| formula | symmetry | case | theory | result |
|---|---|---|---|---|
| Cl2 H1 La1 | P6_3/mmc | - | rVV10 | lowest optical phonon frequency at Γ (imaginary shown as negative) 25.75 cm-1 |
| B1 Cl2 K1 O3 Zn2 | R32 | Cl vacancy, in the growth that favours it most | r2SCAN with HSE06 band edges | defect formation energy at the valence band maximum (q = +1) -2.19 eV; defect formation energy at the valence band maximum (q = 0) 1.76 eV; defect formation energy at the valence band maximum (q = -1) 6.36 eV |